{"compound": "Al2O3 glass", "system": "C in an interstitial position (C_i), arithmetic mean over sites", "method": "HSE06", "remark": "this method missed its lab check; a learned potential made the glass", "ε_vert(0→+1) − E_VBM [eV]": 0.91, "vertical trap depth below the conduction band edge for q = 0 → +1 [eV]": 4.55, "ε_vert(-1→0) − E_VBM [eV]": 2.02, "vertical trap depth below the conduction band edge for q = -1 → 0 [eV]": 3.44, "ε_vert(-2→-1) − E_VBM [eV]": 2.26, "vertical trap depth below the conduction band edge for q = -2 → -1 [eV]": 3.21}